ZrMoSe4 in Cm, atomically thin sheet, 2 ML by HSE03 (remark: doubtful) -> surface ionization potential (IP) 6.14 eV
Cr8Re in I4/mmm by r2SCAN meta-GGA -> spectral width of the hyperbolic region 0.00 eV, C* 1, CIELAB lightness 80, redness (a*) 0.00, CIE b* -1, smallest principal plasma frequency ħω_p 1.48 eV
C25H31O2Rh in P1 by r²SCAN+rVV10 -> C24 0.3 GPa, C25 1.5 GPa, C26 -3.0 GPa, C34 -4.6 GPa, C35 -0.2 GPa, C36 0.7 GPa
Mg3Y3Au2Cu in P-62m by BEEF-vdW -> density of states within about 0.2 eV of the Fermi energy 0.773 states/eV per atom